Simulation summary

DFT-r2SCAN run on Hf4CrAlN2 in P-6m2 (remark: doubtful) finished: unit cell volume = 120.1 Å³, number of atoms in the cell = 8
DFT-r2SCAN run on Rh3Co2Fe11 in Pm-3m, no. 221 finished: unit cell volume (16 atoms) = 195.8 Å³
DFT-r2SCAN run on Zr3La2Ge4 in Pnma, no. 62 finished: unit-cell volume = 817.2 Å³, number of formula units Z = 4
CHGNet 0.3.0 (machine-learned potential) run on Sn3SSeTe in I4mm, no. 107 finished: unit-cell volume = 349.0 Å³, number of formula units Z = 2, volume per atom = 29.09 Å³
DFT-r2SCAN run on In2AgAuNi2 in Amm2, no. 38 finished: unit cell volume (Z = 2) = 218.8 Å³
MACE-MPA-0+D3(BJ) (machine-learned potential) run on Si3GeS8 in I-42m, no. 121 finished: unit-cell volume = 499.4 Å³, number of formula units Z = 2
DFT-HSE06 run on AlBeRe3Si4 in Imm2, no. 44 finished: unit cell volume (Z = 2) = 227.0 Å³, volume per atom = 12.61 Å³
rev-vdW-DF2 run on CaSbSe3 in R-3, no. 148 finished: unit-cell volume (hexagonal axes) = 889.6 Å³, number of formula units Z = 6
rigid-ion Morse (force field) run on Sr5BaO6 in C2/m finished: cell volume V = 423.2 Å³, number of atoms in the cell = 24
DFT-PBE run on thallium fluoride (TlF) in P63/mmc, no. 194 finished: conventional cell volume (Z = 2) = 91.92 Å³, volume per atom = 22.98 Å³
PBE+D3(BJ) run on TaWSe2Te2 in P-6m2 finished: unit cell volume = 134.0 Å³, number of atoms in the cell = 6
DFT-PBEsol run on NbCu in P4/nmm finished: volume of the conventional unit cell (Z = 2) = 59.51 Å³
B3LYP run on C16 copper dialuminide finished: unit cell volume = 182.4 Å³, number of atoms in the cell = 12, volume per atom = 15.20 Å³
rSCAN run on Bi2Sb4O8BrCl in I4/mmm, no. 139 finished: unit cell volume = 532.1 Å³, number of formula units Z = 2, volume per atom = 16.63 Å³
DFT-r2SCAN run on Sn2CdPb3Se6 in Cmmm, no. 65 finished: volume of the conventional unit cell (24 atoms) = 666.9 Å³
PET-OMat-S (machine-learned potential) run on CdSn3SSe3 in R3m, no. 160 finished: conventional cell volume (hexagonal axes, 24 atoms) = 631.7 Å³, volume per atom = 26.32 Å³
rMS-RPBEl run on Al3FeTaZr in R3m, no. 160 finished: unit cell volume (hexagonal axes, 18 atoms) = 287.0 Å³
r2SCANh run on scheelite-type strontium molybdate in I41/a, no. 88 finished: unit cell volume (24 atoms) = 348.2 Å³
N12 run on FeTlKRbO4 in I-4, no. 82 (remark: not the ground state) finished: cell volume = 292.7 Å³, number of atoms in the cell = 16
DFT-PBEsol run on In2Ga6As6BiP in Pm finished: unit cell volume (Z = 1) = 395.5 Å³, volume per atom = 24.72 Å³
PET-OMat-S (machine-learned potential) run on Sr4Zn in I4/mmm finished: cell volume V (Z = 2) = 444.5 Å³
DFT-r2SCAN run on Ga5NPAs3 in Cm, no. 8 finished: unit-cell volume = 391.0 Å³, number of atoms in the cell = 20, volume per atom = 19.55 Å³
MACE-MPA-0 (machine-learned potential) run on Cu5Ni2Pt in I4/mmm, no. 139 finished: cell volume V = 195.6 Å³, number of atoms in the cell = 16, volume per atom = 12.22 Å³
HSE06+D3(BJ) run on Pt3Te4Se2 in R3 finished: volume of the unit cell (hexagonal axes) = 585.7 Å³, number of atoms in the cell = 27